With r2SCAN+U+rVV10, we obtain for Fe₃SI₄ (P1) a conventional cell volume (Z = 4) of 1100 Å³.